DFT results

Q: What does r2SCAN meta-GGA give for Mg6PdZn in I4/mmm?
A: The ρλ figure of merit along the worst transport axis is 13.6 ×10⁻¹⁶ Ω m².

Q: What does r2SCAN meta-GGA give for Hf6P2N in C2/m?
A: The ρλ figure of merit along the worst transport axis is 38.3 ×10⁻¹⁶ Ω m².

Task: estimate the r2SCAN meta-GGA result for FeZn2 in Cmcm.
Answer: ρλ figure of merit along the worst transport axis 14.3 ×10⁻¹⁶ Ω m² and degree of spin polarization of the current 73 %

Task: estimate the r2SCAN meta-GGA result for MgZrZn4 in P6/mmm.
Answer: ρλ figure of merit along the worst transport axis 15.3 ×10⁻¹⁶ Ω m²

Q: What does r2SCAN meta-GGA give for Ti6MnRu5 in Immm?
A: The ρλ figure of merit along the worst transport axis is 19.4 ×10⁻¹⁶ Ω m².

Q: What does r2SCAN meta-GGA give for Sr2Ag4SbAs3 in P-4m2?
A: The ρλ figure of merit along the worst transport axis is 207 ×10⁻¹⁶ Ω m².

Q: What does r2SCAN+rVV10 give for AgGe3Te4 in Imm2?
A: The ρλ figure of merit along the worst transport axis is 33.6 ×10⁻¹⁶ Ω m².

Q: What does r2SCAN meta-GGA give for SrIr2Zn9 in I41/amd?
A: The ρλ figure of merit along the worst transport axis is 20.9 ×10⁻¹⁶ Ω m².

Q: What does r2SCAN+rVV10 give for Y6SnAs2Te3 in C2/m?
A: The ρλ figure of merit along the worst transport axis is 34.6 ×10⁻¹⁶ Ω m².

Q: What does r2SCAN meta-GGA give for CaAl in Cmcm?
A: The ρλ figure of merit along the worst transport axis is 26.2 ×10⁻¹⁶ Ω m².

Task: estimate the r2SCAN meta-GGA result for Y2MgRu2 in P4/mbm.
Answer: ρλ figure of merit along the worst transport axis 32.8 ×10⁻¹⁶ Ω m² and degree of spin polarization of the current 3 %

Q: What does r2SCAN meta-GGA give for Pd5Te in C2/m?
A: The ρλ figure of merit along the worst transport axis is 15.9 ×10⁻¹⁶ Ω m².

Task: estimate the r2SCAN meta-GGA result for SrMgPt2Ga in I-4m2.
Answer: ρλ figure of merit along the worst transport axis 15.1 ×10⁻¹⁶ Ω m²

Task: estimate the r2SCAN meta-GGA result for MgZr4Se8 in C2/m.
Answer: ρλ figure of merit along the worst transport axis 328 ×10⁻¹⁶ Ω m²

Q: What does r2SCAN meta-GGA give for Mg4Zn2Al in R-3m?
A: The ρλ figure of merit along the worst transport axis is 12.6 ×10⁻¹⁶ Ω m².

Q: What does r2SCAN meta-GGA give for Zr2Rh in I4/mmm?
A: The ρλ figure of merit along the worst transport axis is 16.7 ×10⁻¹⁶ Ω m².

Task: estimate the r2SCAN meta-GGA result for Y3Zn2Al in P-3m1.
Answer: ρλ figure of merit along the worst transport axis 20.3 ×10⁻¹⁶ Ω m²

Q: What does r2SCAN meta-GGA give for Fe3SnGe2 in P6/mmm?
A: The ρλ figure of merit along the worst transport axis is 42.6 ×10⁻¹⁶ Ω m².

Task: estimate the r2SCAN+rVV10 result for La4SbPSe2 in P2/m.
Answer: ρλ figure of merit along the worst transport axis 25.1 ×10⁻¹⁶ Ω m²

Task: estimate the r2SCAN meta-GGA result for BaPd2In in P63/mmc.
Answer: ρλ figure of merit along the worst transport axis 42.2 ×10⁻¹⁶ Ω m²

Q: What does r2SCAN meta-GGA give for Y2Ga3 in Fdd2?
A: The ρλ figure of merit along the worst transport axis is 36.9 ×10⁻¹⁶ Ω m².

Q: What does r2SCAN meta-GGA give for WPd4Pt4 in I4/mmm?
A: The ρλ figure of merit along the worst transport axis is 10.7 ×10⁻¹⁶ Ω m².

Q: What does r2SCAN+rVV10 give for Y6GaTe3S2 in C2/m?
A: The ρλ figure of merit along the worst transport axis is 50.1 ×10⁻¹⁶ Ω m².

Task: estimate the r2SCAN meta-GGA result for TiPd9In2 in P4/mmm.
Answer: ρλ figure of merit along the worst transport axis 25.8 ×10⁻¹⁶ Ω m²

Task: estimate the r2SCAN meta-GGA result for La3Ga3Si2 in Cmcm.
Answer: ρλ figure of merit along the worst transport axis 30.4 ×10⁻¹⁶ Ω m²

Task: estimate the r2SCAN+rVV10 result for La3RuBi in P63/mmc.
Answer: ρλ figure of merit along the worst transport axis 25.8 ×10⁻¹⁶ Ω m²

Task: estimate the r2SCAN meta-GGA result for Pd6InTe2 in P-62m.
Answer: ρλ figure of merit along the worst transport axis 25.9 ×10⁻¹⁶ Ω m²

Q: What does r2SCAN meta-GGA give for CaLa2Pd in Pnma?
A: The ρλ figure of merit along the worst transport axis is 43.4 ×10⁻¹⁶ Ω m² and the degree of spin polarization of the current is -5 %.

Task: estimate the r2SCAN meta-GGA result for VCuZn3 in C2/m.
Answer: ρλ figure of merit along the worst transport axis 26.6 ×10⁻¹⁶ Ω m²

Q: What does r2SCAN meta-GGA give for ScHf2Zr7 in Immm?
A: The ρλ figure of merit along the worst transport axis is 25.8 ×10⁻¹⁶ Ω m².

Q: What does r2SCAN meta-GGA give for Ca5RhAg4 in P4/mmm?
A: The ρλ figure of merit along the worst transport axis is 15.2 ×10⁻¹⁶ Ω m².

Task: estimate the r2SCAN meta-GGA result for Mg3Pd2Zn2Ga4 in P-3m1.
Answer: ρλ figure of merit along the worst transport axis 13.4 ×10⁻¹⁶ Ω m²